Simulation summary

When ordered Zr₀.₅Ti₀.₅N (#166) is calculated with SevenNet-0 (machine-learned potential), the volume of the conventional unit cell (hexagonal axes, 12 atoms) is 131.6 Å³ and the volume per atom is 10.97 Å³.